1. Pt4Cu in I4/m: r2SCAN unit cell volume 146.3 Å³, number of atoms in the cell 10
2. InGa3P2As2 in P-4m2: PET-OMat-S (machine-learned potential) cell volume V 189.0 Å³, number of atoms in the cell 8, volume per atom 23.62 Å³
3. Mo3Pt5 in P4/mmm: r2SCAN unit cell volume (Z = 1) 121.6 Å³, volume per atom 15.20 Å³
4. LaNi2B in P6222: r2SCAN volume of the conventional unit cell 172.7 Å³, number of formula units Z 3
5. MoNbCu3Al3 in P4mm: BEEF-vdW unit cell volume 117.3 Å³, number of atoms in the cell 8
6. FeCo4Ni7 in P-1: PBEsol cell volume V 125.5 Å³, number of atoms in the cell 12
7. La2Sb2O4I3Br in I4mm: r²SCAN+D3(BJ) volume of the unit cell 572.4 Å³, number of atoms in the cell 24, volume per atom 23.85 Å³
8. lithium uranate in Cmmm: r²SCAN+D3(BJ) unit-cell volume (Z = 2) 173.8 Å³
9. In2GaN3 in Pm: r2SCAN unit cell volume 169.2 Å³, number of atoms in the cell 12
10. beta-PbO in Pbcm: SevenNet-l3i5+D3(BJ) (machine-learned potential) cell volume 156.4 Å³, number of formula units Z 4, volume per atom 19.55 Å³
11. TlAsS2 in P21/c: LAK volume of the conventional unit cell 938.2 Å³, number of formula units Z 8
12. Li2CGe in P63/mmc: AM05 volume of the unit cell (8 atoms) 101.5 Å³
13. Mn2RuO4 in Cmce: PBE+U cell volume 326.2 Å³, number of formula units Z 4, volume per atom 11.65 Å³
14. cubic VFeSb: r2SCAN unit cell volume (Z = 4) 200.9 Å³, volume per atom 16.74 Å³
15. Mn2O2(SeO4) in C2: r2SCAN unit cell volume (18 atoms) 207.0 Å³
16. ordered Mg0.5Hg0.5O in R-3m: SCAN+rVV10 volume of the unit cell (hexagonal axes, 12 atoms) 157.4 Å³
17. CaZn2Ga2 in Fmmm: LDA volume of the conventional unit cell 355.4 Å³, number of formula units Z 4
18. Al2PAs in P-4m2: r2SCAN cell volume (4 atoms) 86.54 Å³
19. TlInO2 in R-3m: r2SCAN unit-cell volume (hexagonal axes, 12 atoms) 186.2 Å³
20. In2AlN3 in Cmc21: PET-OMat-S (machine-learned potential) unit cell volume 335.5 Å³, number of formula units Z 4, volume per atom 13.98 Å³
21. GeSiO3 in R-3: rev-vdW-DF2 cell volume (hexagonal axes) 373.5 Å³, number of formula units Z 6, volume per atom 12.45 Å³
22. W3NiP4 in R3m: r2SCAN volume of the unit cell (hexagonal axes) 337.2 Å³, number of atoms in the cell 24
23. Ac2MnPdO6 in Fm-3m: r²SCAN+U volume of the conventional unit cell 517.2 Å³, number of atoms in the cell 40
24. PtPd2CoSi4 in Pm: SevenNet-l3i5 (machine-learned potential) cell volume V 114.3 Å³, number of formula units Z 1
25. yttrium monosilicide in Cmcm: PBEsol unit cell volume (Z = 8) 337.8 Å³
26. HgZnTe2 in I-42d: HISS unit-cell volume 501.3 Å³, number of formula units Z 4
27. Zn7S2Se2Te3 in R3m: PET-OMat-S+D3(BJ) (machine-learned potential) volume of the unit cell (hexagonal axes) 1009 Å³, number of atoms in the cell 42
28. Tl2TaSI5 in I4mm: optB88-vdW volume of the unit cell (Z = 2) 681.4 Å³, volume per atom 37.86 Å³
29. scandium aluminate perovskite in Pnma: HSE06 volume of the conventional unit cell 185.0 Å³, number of formula units Z 4
30. SrCd in Pm-3m: MACE-MPA-0 (machine-learned potential) cell volume 67.89 Å³, number of atoms in the cell 2
31. CoP2 in P21/c: PBE conventional cell volume 157.2 Å³, number of formula units Z 4, volume per atom 13.10 Å³
32. ordered In0.5Ga0.5N in P3m1: LDA cell volume V (4 atoms) 52.67 Å³